Q: What does r²SCAN give for KBaAu3H6 (space group R3)?
A: The nearest-neighbour Au–H distance is 1.64 Å, the nearest-neighbour Ba–H distance is 2.74 Å and the nearest-neighbour K–H distance is 2.82 Å.

Task: estimate the HSE06+D3 result for fcc Rn.
Answer: calculated bandgap 6.07 eV

Task: estimate the PBEsol result for stannite Cu2CdGeSe4 (uniaxially strained by +1.6% along [100], zero transverse strain).
Answer: min. optical phonon freq. at Γ (imag. as negative) 45.66 cm-1

Task: estimate the r2SCAN+rVV10 result for KLiAg2I4 (space group I222).
Answer: magnitude of the Li quadrupole coupling constant 0.032 MHz, Li NQR frequency ν_NQR (highest line) 0.016 MHz, principal component of the electric field gradient at the silver site -13.0 ×10²¹ V/m², Ag quadrupolar asymmetry parameter η_Q 0.33, principal component of the electric field gradient at the iodine site 29.2 ×10²¹ V/m² and I quadrupolar asymmetry parameter η_Q 0.25

Q: What does r2SCAN+U give for CuNiO2 (space group Cmcm)?
A: The volume is 9.7 Å³ per atom.

Q: What does rev-vdW-DF2 give for Se (space group P3_121) (+0.75% shear, axes [11-20] and [0001])?
A: The min. optical phonon freq. at Γ (imag. as negative) is 121.8 cm-1.

Task: estimate the HSE06 with spin–orbit coupling result for free holes in BaZrN2 (space group P4/nmm).
Answer: maximum S²σ/τ at 300 K for abs(S) ≥ 100 μV/K 20 ×10¹⁰ W/(m K² s)

Q: What does r²SCAN give for Rb2In2As2O7 (space group P-3m1)?
A: The electron DOS effective mass is 0.90 m_e, the conduction-band effective DOS at 300 K is 2.1e+19 cm⁻³, the energy separation to the next conduction band is 0.94 eV, the hole mass is 8.1 m_e, the hole DOS effective mass is 20 m_e and the 300 K effective density of valence-band states N_V is 2.2e+21 cm⁻³.

Task: estimate the r²SCAN result for LaSc2Pt2 (space group I4/mmm).
Answer: magnitude of the Sc quadrupole coupling constant 8.33 MHz and Sc NQR frequency ν_NQR (highest line) 1.79 MHz

Q: What does HSE06 with spin–orbit coupling give for electrons in Sr2BiInO6 (space group P21/c)?
A: The largest ratio of power factor to scattering time at 300 K is 2.7 ×10¹⁰ W/(m K² s), the largest ratio of power factor to scattering time at 600 K is 7.6 ×10¹⁰ W/(m K² s) and the largest ratio of power factor to scattering time at 900 K is 14 ×10¹⁰ W/(m K² s).

Task: estimate the r2SCAN+rVV10 shifted to the HSE06 gap result for TlAgSr2Br6 (space group R3).
Answer: direct absorption onset at α = 1 μm⁻¹ 4.53 eV, calculated offset of the absorption onset above the band gap 0.29 eV, direct absorption onset at α = 10 μm⁻¹ 4.74 eV, direct absorption coefficient at 589 nm 0.00 per μm and η_max of an ideal 0.5 μm thick solar cell (direct transitions only) 0.0 %

Q: What does r2SCAN+rVV10 shifted to the HSE06 gap give for Rb2Pu2ZrTe6 (space group C2/m)?
A: The calculated offset of the absorption onset above the band gap is 0.44 eV, the direct absorption onset at α = 10 μm⁻¹ is 2.21 eV, the direct absorption coefficient at 589 nm is 4.2 per μm and the η_max of an ideal 0.5 μm thick solar cell (direct transitions only) is 20.4 %.

Q: What does MACE-MPA-0 (machine-learned potential) give for VPtPdCu (space group F-43m)?
A: The c11 is 110.1 GPa, the c12 is 193.8 GPa and the c44 is 86.49 GPa.

Task: estimate the r2SCAN with spin–orbit coupling result for Rb2Pd3S4 (space group Fmmm) (remark: The undoped crystal's own electrons and holes change the coefficient by 10 μV/K or more up to 10¹⁸ per cm³ at 900 K, and the second set's often at heavier doping and lower temperature too. Those values hang on the gap, and on giving electrons and holes the same relaxation time. r2SCAN usually makes a gap too narrow. HSE06 gives these bands a gap of 2.20 eV).
Answer: intrinsic Seebeck coefficient at 900 K with DOS scattering -678 uV/K

Task: estimate the TM result for Pt4Te4SSe3 (space group Cm).
Answer: average DOS within approximately ±0.4 eV of the Fermi level 0.346 states/eV per atom

Task: estimate the r²SCAN result for SmCuPb (space group P6_3/mmc).
Answer: Sm 5d partial density of states at the Fermi level per eV per Sm atom 0.54, Cu 3d partial density of states at the Fermi level per eV per Cu atom 0.071, Pb 6s partial density of states at the Fermi level per eV per Pb atom 0.006 and Pb 6p partial density of states at the Fermi level per eV per Pb atom 0.12

Q: What does r2SCAN-L give for NbCo2Pt (space group P4/mmm) (at the lattice parameters of VCo2Pt)?
A: The average DOS within approximately ±0.2 eV of the Fermi level is 0.347 states/eV per atom, the avg. Fermi velocity v_F is 3.680 10⁵ m/s, the near-E_F spin polarization is -62.38 % and the max. atomic spin moment m_s is 0.580 μB.

Task: estimate the r2SCAN+rVV10 result for Mn(O2)F4 (space group P-1).
Answer: mean Mn Bader volume 6.8 Å^3, mean O Bader volume 12.9 Å^3 and mean F Bader volume 13.8 Å^3

Task: estimate the r2SCAN+U+rVV10 result for TlBiVI6 (space group P312).
Answer: magnitude of the spin contribution to the vanadium magnetic moment in the presence of SOC 2.68 μB

Task: estimate the r²SCAN result for Ba3Pb2SbO9 (space group P-1).
Answer: Ba 5d partial density of states at the Fermi level per eV per Ba atom 0.005, Pb 6s partial density of states at the Fermi level per eV per Pb atom 0.21, Pb 6p partial density of states at the Fermi level per eV per Pb atom 0.017, Sb 5s partial density of states at the Fermi level per eV per Sb atom 0.033, Sb 5p partial density of states at the Fermi level per eV per Sb atom 0.042 and O 2p partial density of states at the Fermi level per eV per O atom 0.065

Q: What does r²SCAN give for ErZnAl (space group P6_3/mmc)?
A: The interband contribution to ε_2 at 0.5 eV is 31, the interband contribution to ε_2 at 0.75 eV is 14, the interband contribution to ε_2 at 1 eV is 14, the interband contribution to ε_2 at 1.25 eV is 28, the interband contribution to ε_2 at 1.5 eV is 23 and the interband contribution to ε_2 at 2 eV is 11.

Task: estimate the r2SCAN+rVV10 result for K2(NO3)(N3) (space group P-42_1m).
Answer: volume 14.8 Å³ per atom

Q: What does r2SCAN+rVV10 give for La3AuSnSe7 (space group P6_3)?
A: The electron effective mass m* is 0.82 m_e.

Task: estimate the r²SCAN result for Ti4InPN2 (space group P-6m2).
Answer: reflectance trough wavelength 470 nm and reflectance at the dip 49 %

Q: What does r²SCAN give for Ag2MgGeS4 (space group Pmn2_1) (temp. 300 K)?
A: The phonon frequency below which 50% of the heat is carried is 27 cm-1 and the phonon frequency below which 90% of the heat is carried is 122 cm-1.

Q: What does r²SCAN give for HoCuIn (space group P-62m) (remark: without LO-TO splitting)?
A: The highest optical phonon frequency at Γ is 181 cm-1.

Task: estimate the r2SCAN+rVV10 shifted to the HSE06 gap result for Na2TbDyTe4 (space group P2/m) (remark: 4f levels left out).
Answer: calculated offset of the absorption onset above the band gap 1.07 eV, direct absorption onset at α = 10 μm⁻¹ 2.90 eV, direct absorption coefficient at 589 nm 0.00 per μm and η_max of an ideal 0.5 μm thick solar cell (direct transitions only) 3.9 %

Q: What does r²SCAN give for RuAl12 (space group Im-3)?
A: The nearest-neighbour Ru–Al distance is 2.69 Å.

Task: estimate the r²SCAN result for Y3Ir2PtIn2Sn (space group Amm2).
Answer: electronic density of states N(E_F) with SO coupling 0.69 per eV per atom

Q: What does HSE06 with spin–orbit coupling give for conduction electrons in BaPdF4 (space group I4/mcm)?
A: The Seebeck coefficient at 900 K and a carrier concentration of 1e+18 cm⁻³ is -768 uV/K, the Seebeck coefficient at 900 K and a carrier concentration of 1e+19 cm⁻³ is -569 uV/K, the Seebeck coefficient at 900 K and a carrier concentration of 1e+20 cm⁻³ is -371 uV/K and the Seebeck coefficient at 900 K and a carrier concentration of 1e+21 cm⁻³ is -177 uV/K.

Task: estimate the r2SCAN+U result for Ca6MoO8 (space group I4/mmm).
Answer: electron effective mass m* 3.00 m_e

Q: What does r²SCAN give for HfTa3Ni3Al5 (space group Cm)?
A: The volume is 14.5 Å³ per atom.